First-principles data

r2SCAN predicts that Sr2Ni3PdSb4 (P-4m2) has an electrons per atom (filled shells, Ni 3d) of 9.0, a band centre from the Fermi level (filled shells, Ni 3d) of -1.76 eV, an electrons per atom (filled shells, Pd 4d) of 9.4, a band centre from the Fermi level (filled shells, Pd 4d) of -3.29 eV, an electrons per atom (filled shells, Sb 5s) of 1.7 and a band centre from the Fermi level (filled shells, Sb 5s) of -9.78 eV.
r2SCAN predicts that Zr2Te (Pnma) has a mean Bader charge (Zr) of 0.78 e and a mean Bader charge (Te) of -1.57 e.
optB88-vdW predicts that Au2PdIn (I4/mmm) has a density of states within about 0.2 eV of the Fermi level of 0.356 states/eV per atom and a mean Fermi velocity of 10.01 10⁵ m/s.
r2SCAN+U gives Fe2(SeO3)3 (iron(III) selenite) (P63/m) a field gradient Vzz (Fe) of 1.19 ×10²¹ V/m², a field gradient's asymmetry (Fe) of 0.00, a field gradient Vzz (Se) of -36.3 ×10²¹ V/m² and a field gradient's asymmetry (Se) of 0.04.
r2SCAN gives Sr3In8Ga3 (Immm) a plasma frequency of 4.25 eV, a rms Fermi velocity of 7.18 ×10⁵ m/s, a resistivity times mean free path of 21.2 ×10⁻¹⁶ Ω m², a lowest plasma frequency of 4.01 eV, a highest plasma frequency of 4.56 eV and a resistivity times mean free path along best axis of 18.5 ×10⁻¹⁶ Ω m².
r2SCAN predicts that MnAlB (C2/m) has an energy of formation of -0.2 eV per atom.
mBEEF gives HgAsSb (P3m1) (+2% (0001) biaxial strain) (remark: doubtful) an energy relative to the unstrained cell of 1.991 meV/atom.
r2SCAN predicts that KPbVO5 (C2/c) has an electrons per atom (filled shells, K 3p) of 6.0, a band centre from the valence band top (filled shells, K 3p) of -10.46 eV, an electrons per atom (filled shells, Pb 6s) of 0.9, a band centre from the valence band top (filled shells, Pb 6s) of -6.69 eV, an electrons per atom (filled shells, Pb 6p) of 0.8 and a band centre from the valence band top (filled shells, Pb 6p) of -3.26 eV.
r2SCAN predicts that La6Cu5Al (Cmmm) has a resistivity times mean free path along worst axis of 17.2 ×10⁻¹⁶ Ω m².
r2SCAN gives SrAgGa2 (Cmcm) a states at the Fermi level per eV per atom of its element (Sr 4d) of 0.35, a states at the Fermi level per eV per atom of its element (Ag 4d) of 0.049, a states at the Fermi level per eV per atom of its element (Ga 4s) of 0.044 and a states at the Fermi level per eV per atom of its element (Ga 4p) of 0.39.
r2SCAN gives Ba2Pd4Zn3Sn (P-4m2) a volume of 22 Å³ per atom.
r2SCAN + spin-orbit coupling predicts that conduction electrons in KPrTe2 (R-3m) has a Seebeck coefficient at 300 K (doping 1e+18 per cm³) of -525 μV/K, a Seebeck coefficient at 300 K (doping 1e+19 per cm³) of -329 μV/K, a Seebeck coefficient at 300 K (doping 1e+20 per cm³) of -149 μV/K and a Seebeck coefficient at 300 K (doping 1e+21 per cm³) of -43 μV/K.
r2SCAN+U+rVV10 predicts that KCdCoCl5 (C2/c) has a mean spins with what they induce (Co) of 3 μB.
r2SCAN+rVV10 predicts that La8Ge3Se4S (R-3m) has a unscreened plasma energy of free electrons of 3.05 eV, a lowest plasmon of 11.79 eV, a sunlight absorbed by an opaque piece of 66 %, a daylight through a 10 nm film of 51 %, a width of hyperbolic range of 0.00 eV and a mean interband ε2 from 800 to 2500 nm of 5.7.
HSE06 gives Na2CrBr4 (C2/m) a calculated least direct gap of 3.18 eV.
r2SCAN predicts that C3Si7 (Cm) (+2.4% (001) biaxial strain) (remark: doubtful) has an energy relative to the unstrained cell of 14.49 meV/atom.
r2SCAN+rVV10 gives YPSe3S (P-1) (calculated at 300 K) a lattice thermal conductivity of 0.95 W/(m K), an isotopically pure lattice thermal conductivity of 0.96 W/(m K), a lattice thermal conductivity in 100 nm grains of 0.76 W/(m K), a lattice thermal diffusivity of 0.66 mm²/s, an isochoric heat capacity of 1.44 MJ/(m³ K) and a heat capacity weighted anharmonic linewidth percent of frequency of 3.7.
r2SCAN predicts that FeCoSb (F-43m) has a largest atomic moment of 3.12 μB, a magnetisation of 0.97 T, a size of the spin polarisation at Fermi level of 100 % and a lead of parallel spins over the best other order of 127 meV per magnetic atom.
HSE06 predicts that SrPO3 (I4/mmm) has an onset of strong absorption (10 per μm) of 3.476 eV, a reflectance at 589 nm of 16.85 %, a refractive index at 589 nm of 2.393, an extinction coefficient at 589 nm of 0.000, a refractive index at 193 nm of 1.608 and an extinction coefficient at 193 nm of 0.631.
r2SCAN+rVV10 gives C15H18Cl2S2 (C2/c) a hole mass (at 11° from a) of 7.0 m_e, a hole mass (along b) of 7.5 m_e and a hole mass (at 11° from the normal to the ab plane) of 30 m_e.
r2SCAN predicts that a random alloy of Sr0.5Ca1.5CuO3 (Immm) has a mean sizes of spin moments in atomic spheres (Cu) of 0.47 μB.
r2SCAN gives Sc4Pd15Sn (P4/mmm) a permittivity at 633 nm (ε1) of 15 and a permittivity at 633 nm (ε2) of 24.
PET-OMat-S (machine-learned potential) predicts that SnGe5Se5Te (P3m1) has a lowest optical phonon at the zone centre (negative if imaginary) of 29.24 cm⁻¹.
r2SCAN with hybrid band edges gives amorphous La0.8Dy0.2O1.5 on GaN (remark: a learned potential made the glass; 4f levels left out) a hole barrier of -0.002 eV.
r2SCAN+rVV10 gives the cubic tantalum nitride (100)/tetragonal tungsten disilicide (001) interface a work of separation of 3.64 J/m², a shortest distance across of 1.79 Å and a contact potential of -1.50 eV.
r2SCAN+rVV10 predicts that SrLa3Se4 (Cmmm) has a bulk modulus of 68 GPa.
r2SCAN predicts that SnWO4 (tin(II) tungstate) (P21/c) has an elastic constant (C11) of 73.1 GPa, an elastic constant (C12) of 37.0 GPa, an elastic constant (C13) of 36.4 GPa, an elastic constant (C22) of 125 GPa, an elastic constant (C23) of 35.2 GPa and an elastic constant (C33) of 134 GPa.
r2SCAN predicts that ZnGeAsP (Cc) has a strongest Raman line of 232 cm-1, a strongest Raman line percent of area of 27, a strongest Raman line efficiency of 4100 ×10⁻⁹ per cm per sr, a total Raman efficiency of 15000 ×10⁻⁹ per cm per sr and a mean electronic permittivity of 11.81.
r2SCAN with HSE06 band edges gives a Cr substitutional on Bi in SrBi2O6 (P-31m) (at the chemical potentials of the host's decomposition phases) a formation energy with Fermi level at valence band top (charge +1) of 0.69 eV, a formation energy with Fermi level at valence band top (charge 0) of 2.27 eV and a formation energy with Fermi level at valence band top (charge -1) of 4.92 eV.
optB86b-vdW predicts that TaNb3Sn2 (Amm2) (remark: doubtful: it includes the strain energy of another functional's geometry) has an energy of formation of -0.2 eV per atom.
r2SCAN predicts that ZnSbF7 (Imma) has a vibrational free energy (50 K) of 53 meV/atom, a vibrational free energy (100 K) of 50 meV/atom, a vibrational free energy (200 K) of 34 meV/atom, a vibrational free energy (298 K) of 11 meV/atom, a vibrational free energy (600 K) of -100 meV/atom and a vibrational free energy (1000 K) of -304 meV/atom.
r2SCAN predicts that BaSi(BO3)2 (R-3) (at 600 K) has a frequency below which heat is carried in 100 nm grains (50%) of 191 cm-1 and a frequency below which heat is carried in 100 nm grains (90%) of 545 cm-1.